First-principles data

- HfZrPd (P4/mmm): DFT (r2SCAN) width of hyperbolic range 0.00 eV, mean interband ε2 from 800 to 2500 nm 32
- C₈H₈ClNO (Cc): r2SCAN+rVV10 shifted to the HSE06 gap onset of direct absorption at 1 per μm 4.60 eV, calculated onset above band gap 0.05 eV, onset of direct absorption at 10 per μm 4.63 eV, direct absorption at 589 nm 0.00 per μm, efficiency of an ideal solar cell 0.5 μm thick by direct absorption 0.0 %
- YPd₂Zn₄ (P4₂/mnm): DFT (r2SCAN) nearest neighbours (Pd–Zn) 2.55 Å, nearest neighbours (Y–Pd) 2.93 Å
- Hf₃GeO₈ (I4̄2m), Al_Hf center, site 4d at 0 0.5 0.25: r2SCAN with HSE06 band edges unpaired electrons (charge +1) 0.00, unpaired electrons (charge 0) 1, unpaired electrons (charge -1) 0.00